{"compound": "Cs3Tl2GaO6", "space_group": "C2/m", "system": "-0.75% biaxial strain in the (010) plane", "method": "DFT-PBEsol", "electron effective mass [electron masses]": 0.28}
{"compound": "RbBa2BiO", "space_group": "P4/mmm", "method": "r2SCAN+rVV10", "electron effective mass [electron masses]": 0.17}
{"compound": "KAg2Cd2F7", "space_group": "Imm2", "method": "DFT-r2SCAN", "electron effective mass [electron masses]": 0.60}
{"compound": "AuS2Br", "space_group": "C222_1", "method": "r2SCAN+D3(BJ)", "electron effective mass [electron masses]": 0.38}